MgMoRuIr in F-43m / PBEsol+DMFT / electronic specific heat coefficient C$_{el}$/T 14.972 mJ/(mol K²)
V$_4$N$_3$ in I4/mmm, at the lattice parameters of Nb$_4$N$_3$ / PBEsol+DMFT / electronic specific heat coefficient C$_{el}$/T 38.696 mJ/(mol K²)